Sn$_{2}$Au$_{2}$ScY (P3m1) by r2SCAN → unit cell volume (6 atoms) 135.1 Å³
SrNi2Si2 (I4/mmm) by HSE12s → volume of the unit cell 169.2 Å³, number of formula units Z 2, volume per atom 16.92 Å³